First-principles data

Compound, Space group, Case, Theory, Remark, Result
Rb2As3, Fmmm, holes, r2SCAN with spin–orbit coupling, "The undoped crystal's own electrons and holes change the coefficient by 10 μV/K or more up to 10¹⁸ per cm³ at 600 K and up to 10¹⁹ at 900 K, and the second set's often at heavier doping and lower temperature too. Those values hang on the gap, and on giving electrons and holes the same relaxation time. r2SCAN usually makes a gap too narrow. HSE06 gives these bands a gap of 0.93 eV", Seebeck coefficient at 600 K (doping 1e+18 per cm³) 518 μV/K; Seebeck coefficient at 600 K (doping 1e+19 per cm³) 346 μV/K; Seebeck coefficient at 600 K (doping 1e+20 per cm³) 167 μV/K; Seebeck coefficient at 600 K (doping 1e+21 per cm³) 51 μV/K
low-temperature monoclinic sodium dodecahydro-closo-dodecaborate, -, conduction-band electrons, HSE06 with spin–orbit coupling, -, Seebeck coefficient at 600 K (doping 1e+18 per cm³) -508 μV/K; Seebeck coefficient at 600 K (doping 1e+19 per cm³) -313 μV/K; Seebeck coefficient at 600 K (doping 1e+20 per cm³) -136 μV/K
yttrium zinc titanium oxide Y2ZnTiO6, No. 14, conduction-band electrons, HSE06 with spin–orbit coupling, -, Seebeck coefficient at 600 K (doping 1e+18 per cm³) -684 μV/K; Seebeck coefficient at 600 K (doping 1e+19 per cm³) -487 μV/K; Seebeck coefficient at 600 K (doping 1e+20 per cm³) -294 μV/K; Seebeck coefficient at 600 K (doping 1e+21 per cm³) -133 μV/K
strontium niobium nitride Sr2NbN3, No. 15, holes, HSE06 with spin–orbit coupling, -, Seebeck coefficient at 600 K (doping 1e+18 per cm³) 741 μV/K; Seebeck coefficient at 600 K (doping 1e+19 per cm³) 543 μV/K; Seebeck coefficient at 600 K (doping 1e+20 per cm³) 346 μV/K; Seebeck coefficient at 600 K (doping 1e+21 per cm³) 158 μV/K
alpha-zirconium oxide phosphate, -, holes, HSE06 with spin–orbit coupling, -, Seebeck coefficient at 600 K (doping 1e+18 per cm³) 778 μV/K; Seebeck coefficient at 600 K (doping 1e+19 per cm³) 579 μV/K; Seebeck coefficient at 600 K (doping 1e+20 per cm³) 381 μV/K; Seebeck coefficient at 600 K (doping 1e+21 per cm³) 188 μV/K
L21 Ru2SiTi, -, conduction-band electrons, HSE06 with spin–orbit coupling, -, Seebeck coefficient at 600 K (doping 1e+18 per cm³) -567 μV/K; Seebeck coefficient at 600 K (doping 1e+19 per cm³) -374 μV/K; Seebeck coefficient at 600 K (doping 1e+20 per cm³) -188 μV/K; Seebeck coefficient at 600 K (doping 1e+21 per cm³) -72 μV/K
F10SrTe2, No. 15, holes, r2SCAN with spin–orbit coupling, -, Seebeck coefficient at 600 K (doping 1e+18 per cm³) 795 μV/K; Seebeck coefficient at 600 K (doping 1e+19 per cm³) 597 μV/K; Seebeck coefficient at 600 K (doping 1e+20 per cm³) 399 μV/K; Seebeck coefficient at 600 K (doping 1e+21 per cm³) 204 μV/K
As4MgSi2Zn, No. 82, holes, r2SCAN with spin–orbit coupling, -, Seebeck coefficient at 600 K (doping 1e+18 per cm³) 574 μV/K; Seebeck coefficient at 600 K (doping 1e+19 per cm³) 381 μV/K; Seebeck coefficient at 600 K (doping 1e+20 per cm³) 216 μV/K; Seebeck coefficient at 600 K (doping 1e+21 per cm³) 99 μV/K
Y3Pd2Si3, Cmcm, electrons, r2SCAN with spin–orbit coupling, "The undoped crystal's own electrons and holes change the coefficient by 10 μV/K or more up to 10²¹ per cm³ at 300 K, up to 10²¹ at 600 K and up to 10²¹ at 900 K, and the second set's often at heavier doping and lower temperature too. Those values, of which some even have their sign reversed, hang on the overlap, and on giving electrons and holes the same relaxation time. HSE06 gives these bands no gap", Seebeck coefficient at 600 K (doping 1e+18 per cm³) 9 μV/K; Seebeck coefficient at 600 K (doping 1e+19 per cm³) 9 μV/K; Seebeck coefficient at 600 K (doping 1e+20 per cm³) 9 μV/K; Seebeck coefficient at 600 K (doping 1e+21 per cm³) 9 μV/K
arsenic selenide, No. 164, conduction-band electrons, r2SCAN with spin–orbit coupling, "The undoped crystal's own electrons and holes change the coefficient by 10 μV/K or more up to 10¹⁸ per cm³ at 600 K and up to 10¹⁹ at 900 K, and the second set's often at heavier doping and lower temperature too. Those values hang on the gap, and on giving electrons and holes the same relaxation time. r2SCAN usually makes a gap too narrow. HSE06 gives these bands a gap of 0.83 eV", Seebeck coefficient at 600 K (doping 1e+18 per cm³) -509 μV/K; Seebeck coefficient at 600 K (doping 1e+19 per cm³) -344 μV/K; Seebeck coefficient at 600 K (doping 1e+20 per cm³) -172 μV/K; Seebeck coefficient at 600 K (doping 1e+21 per cm³) -85 μV/K
InBi, P4/nmm, electrons, r2SCAN with spin–orbit coupling, "The undoped crystal's own electrons and holes change the coefficient by 10 μV/K or more up to 10²⁰ per cm³ at 300 K, up to 10²¹ at 600 K and up to 10²¹ at 900 K, and the second set's often at heavier doping and lower temperature too. Those values, of which some even have their sign reversed, hang on the overlap, and on giving electrons and holes the same relaxation time. r2SCAN can close a real gap. HSE06 gives these bands no gap", Seebeck coefficient at 600 K (doping 1e+18 per cm³) 40 μV/K; Seebeck coefficient at 600 K (doping 1e+19 per cm³) 39 μV/K; Seebeck coefficient at 600 K (doping 1e+20 per cm³) 28 μV/K; Seebeck coefficient at 600 K (doping 1e+21 per cm³) -58 μV/K
Ba6TeSe3S2, C2/m, electrons, HSE06 with spin–orbit coupling, -, Seebeck coefficient at 600 K (doping 1e+18 per cm³) -584 μV/K; Seebeck coefficient at 600 K (doping 1e+19 per cm³) -386 μV/K; Seebeck coefficient at 600 K (doping 1e+20 per cm³) -198 μV/K; Seebeck coefficient at 600 K (doping 1e+21 per cm³) -58 μV/K